formula, symmetry, case, theory, remark, result
Zr6PdSn2, P-62m, -, r²SCAN, -, CIELAB lightness L* 77; redness (a*) -1; CIE 1976 b* coordinate 6; C* 6
CuIn2SbSe2, I-4m2, -, HSE, -, atomic volume 28 Å³/atom
Sr2ZnAg4Ga3, P-4m2, on the lattice of Sr2MgAg4Ga3, r²SCAN, -, R(589 nm) 75.61 %; refractive index at 589 nm 1.214; extinction coefficient at 589 nm 3.873; refractive index at 193 nm 0.959; extinction coefficient at 193 nm 1.639
Ta2V3P2, C2/m, -, r²SCAN, -, calculated electronic band gap 0.0 eV
Sr2PrSbO6, P21/c, at 300 K, r²SCAN, -, cubic anharmonicity of the forces at classical thermal amplitudes as a percentage of the harmonic term 15; % of heat-carrying phonon scattering from 4ph processes 12; percentage of κ_lat carried by phonon coherences 17
C6Br3F3, C2/c, -, r2SCAN+D3(BJ), -, a 10.10 Å; unit-cell parameter b 12.91 Å; c 7.065 Å; mass per unit volume 3.030 g/cm³; avg. NN distance r_NN 1.487 Å; interaxial angle β in the conventional cell 118.7 deg
Fm-3m LaS(100) on Fm-3m ErAs(100), -, -, r2SCAN+rVV10, -, work of interfacial separation 1.79 J/m2; shortest film–substrate distance 2.89 Å; work function difference (LaS minus ErAs) -2.02 eV
Mg2CdP2, P3m1, -, r²SCAN, -, E_above_hull 42 meV/atom; cohesive energy (E_coh) 2.81 eV/atom; mass per unit volume 3.71 g/cm³
Mg3SnCl8, R-3m, -, r2SCAN+rVV10 shifted to the HSE06 gap, -, refractive index n (λ → ∞) 1.84; optical permittivity ε_opt 3.40; refractive index at 589 nm 1.89; Δn(λ → ∞) 0.067; birefringence at a wavelength of 589 nm 0.071; V-number 26
C11H12Cl3N2O2PS, P-1, -, r2SCAN+rVV10, -, Cl 3p orbital occupancy per atom 5.1; Cl 3p-band center vs. VBM (occupied states) -3.50 eV
β-Ga2O3, -, "V_Ga-mediated Sc_Ga diffusion, -3 charge state", RPA+ on HSE06's orbitals, "r2SCAN's barrier changed by -0.47 eV from the smaller supercell to the larger, so it may not be converged in the cell's size; r2SCAN's value in the smaller cell, where this and the later corrections are taken, differs from the larger cell's by 0.47 eV; this method missed its lab check", [0 1 0] migration barrier 1.97 eV
LiInSiO4, Pnma, at 300 K, r²SCAN, -, 50% thermal conductivity accumulation frequency 66 1/cm; 90% thermal conductivity accumulation frequency 155 1/cm
Sr6Y2Ga4O15, C2, "Mg-on-Ga substitution (Mg_Ga), site 4c at 0.19 0.07 0.76", HSE, -, double donor level (2+/+) above E_v 0.64 eV; double donor level (2+/+) below E_c 4.59 eV; transition level (+/-) above E_v 0.99 eV; transition level (+/-) below E_c 4.24 eV
BaAc2NpN5, Immm, -, r2SCAN shifted to the HSE06 gap, -, calculated absorption onset energy minus bandgap 0.30 eV; direct absorption onset at α = 10 μm⁻¹ 2.28 eV; direct absorption coefficient at 589 nm 5.4 per μm; η_max of an ideal 0.5 μm thick solar cell (direct transitions only) 24.3 %
Ca2Pd3P, R-3m, -, r²SCAN, -, "absorption cross section per particle volume (C_abs/V) for a small sphere immersed in water, 400 to 700 nm 27 μm²/μm³; absorption cross section per particle volume (C_abs/V) for a small sphere immersed in water, 700 to 1350 nm 6.1 μm²/μm³"
NbVPd10, C2/m, -, r²SCAN, -, formation energy -0.3 eV/atom
Be3ZnSe4, P-43m, -, MACE-MPA-0 (machine-learned potential), -, atomic volume 19 Å³/atom
Ba2TiPdO6, Fm-3m, -, rSCAN, -, formation energy -2.5 eV/atom
Pb2B2O5, P1, -, r²SCAN, signs depend on the cell's orientation, SHG coefficient d23 0.89 pm/V; SHG coefficient d32 -0.68 pm/V; SHG coefficient d11 -0.54 pm/V; SHG coefficient d22 -0.06 pm/V
InSb2S4Cl, C2/m, "S vacancy (V_S), site 4i at 0.04 0 0.22", r2SCAN+rVV10 with HSE06 band edges, further charges may be stable, zero-phonon transition energy for hole capture by the q = -2 defect 1.20 eV; relaxation energy for hole capture in charge state -2 0.57 eV; average phonon energy ⟨ħω⟩ for hole trapping at a defect of charge -2 15 meV; lower bound on the Huang–Rhys factor S for hole capture in charge state -2 37.9; classical activation barrier to radiationless hole capture at a centre of charge -2 0.18 eV; photoluminescence peak energy for radiative recombination of a valence-band hole with the defect in charge state -2 0.63 eV
SrFe3(PO4)3, Imma, -, r2SCAN+U, -, shear modulus of elasticity 58.1 GPa; tensile modulus 149 GPa; ν 0.29; mass per unit volume 3.88 g/cm³; bulk modulus −V(∂P/∂V) 116 GPa; elastic anisotropy index Aᵁ 0.10
USb2O6, C2/m, -, r2SCAN+U+rVV10, -, E_exfol 35.7 meV Å⁻²; exfoliation energy per unit area without the van der Waals term 17.51 meV Å⁻²
CsTlMoBr6, P-31c, -, r2SCAN+U+rVV10 shifted to the HSE06 gap, -, calculated absorption onset energy minus bandgap 0.39 eV; direct absorption onset at α = 10 μm⁻¹ 1.51 eV; direct absorption coefficient at 589 nm 3.2 per μm; η_max of an ideal 0.5 μm thick solar cell (direct transitions only) 20.1 %
ordered Ba0.5Sr0.5CeO3, P21/m, -, r2SCAN shifted to the HSE06 gap, -, "refractive index at 589 nm for light polarized along b 2.09; n (λ = 589 nm, E at 23° to c) 2.10; refractive index n at 23° from [100] (λ = 589 nm) 2.11"
SiTe, Cmc21, -, G0W0@r2SCAN (with r2SCAN's spin-orbit coupling added), -, calculated E_g^dir (G0W0+SOC) 1.32 eV; lowest direct bandgap relative to the fundamental bandgap (one-shot GW with spin-orbit interaction) 0.19 eV
Ca2PbSnCl8, P2/m, -, r2SCAN+rVV10, -, hole effective mass at 11° from [101] 0.80 m₀; hole effective mass at 13° from [10−1] 3.4 m₀; hole mass along the b-axis 13 m₀
AgFeO(SeO3), P-1, -, r2SCAN+U+rVV10, -, atomic volume 13 Å³/atom
Ca2FeGe2, C2/m, -, r²SCAN, -, avg. Bader charge (Ca) 1.35 e; avg. Bader charge (Fe) 0.00 e; avg. Bader charge (Ge) -1.35 e
La2Ru2Zn15, R-3m, -, r²SCAN, -, principal EFG component V_zz at the La site -0.74 ×10²¹ V/m²; asymmetry parameter η of the La EFG tensor 0.00; unsigned quadrupole coupling constant (QCC) of La 3.70 MHz; frequency of the uppermost La NQR line 0.793 MHz; principal EFG component V_zz at the Ru site 4.38 ×10²¹ V/m²; asymmetry parameter η of the Ru EFG tensor 0.00
Ti3Rh2AgAu, Cmmm, -, r²SCAN, the magnetic order is undecided, total magnetic moment per atom 0.2 μB per atom
rhombohedral HoOF(0001), -, 6.3 Å film, HSE, -, surface IP 7.3 eV
Ag3AsSe4(001), I-42m, terminated by a half-occupied layer of Ag over 2 Se, r2SCAN+rVV10, -, E_surf 0.3 J/m2